r²SCAN run on RhPS [Pca21, No. 29] finished: cell volume (12 atoms) = 181.9 Å³, volume per atom = 15.16 Å³
r2SCAN+U run on YCuWO6 [Pna21, No. 33] finished: cell volume V (36 atoms) = 410.0 Å³
GGA-PBEsol run on Fe6Pt2PdNi [P4mm, No. 99] finished: cell volume (10 atoms) = 124.8 Å³, volume per atom = 12.48 Å³
GGA-PBEsol run on TiSiO4 [I-4] finished: volume of the unit cell = 247.2 Å³, number of formula units Z = 2
BEEF-vdW run on TiB [Pnma, No. 62] finished: cell volume (Z = 4) = 84.95 Å³
PET-OMat-S (machine-learned potential) run on Fe3PtMn4 [Pmmm] finished: unit cell volume = 92.54 Å³, number of atoms in the cell = 8, volume per atom = 11.57 Å³
r2SCAN+rVV10 run on SnS [P213] finished: unit cell volume = 212.4 Å³, number of atoms in the cell = 8, volume per atom = 26.55 Å³
GGA-PBE run on BaNdCuS3 [Cmcm, No. 63] finished: unit cell volume (Z = 4) = 592.3 Å³, volume per atom = 24.68 Å³
PET-MAD-S 1.6 (machine-learned potential) run on Zn7S5Te2 [R3m, No. 160] finished: unit cell volume (hexagonal axes) = 923.8 Å³, number of formula units Z = 3
r²SCAN run on In3Ga4BAs8 [P3m1, No. 156] finished: unit cell volume (16 atoms) = 380.3 Å³
BEEF-vdW run on KAg2F7 [C2] finished: volume of the conventional unit cell (20 atoms) = 371.6 Å³
r2SCAN+U+rVV10 run on BiCuNi2O6 [C2/m] finished: unit-cell volume = 225.8 Å³, number of atoms in the cell = 20, volume per atom = 11.29 Å³
r2SCANh run on NiO2 [Fd-3m] finished: conventional cell volume (48 atoms) = 472.8 Å³
SevenNet-l3i5 (machine-learned potential) run on Pd3Ni3GeSi2 [P-6, No. 174] finished: unit-cell volume = 118.0 Å³, number of formula units Z = 1
r²SCAN run on W31Rh [Fm-3m] finished: cell volume V (128 atoms) = 2029 Å³
GGA-PBEsol run on ordered Zn0.25Hg0.75Se [Amm2, No. 38] finished: volume of the conventional unit cell = 436.0 Å³, number of atoms in the cell = 16